{"compound": "Mo3Si(100)/Bi4Ge3O12(100)", "method": "r2SCAN+rVV10", "remark": "this method failed a lab check: work of separation", "work of interfacial separation [J/m²]": 2.25}